{"formula": "scandium chloride", "sg": "R-3, #148", "xc": "optB86b-vdW", "unit cell volume (hexagonal axes) [Å³]": 611.5, "number of formula units Z": 6}